MoCoGa (F-43m)
functional: r2SCAN
volume of the unit cell (12 atoms): 173.9 Å³

Rh3AgGa2 (P2/m)
functional: optB88-vdW
conventional cell volume (Z = 1): 88.95 Å³